DFT results

Nb5MoRu2 in I4/mmm by DFT-r2SCAN -> magnitude of the Ru quadrupole coupling constant 85.7 MHz, Ru NQR frequency ν_NQR (highest line) 25.1 MHz
BiSbS4 in Cmc2_1 by vdW-DF-cx -> interlayer sliding barrier 2.68 meV/Å^2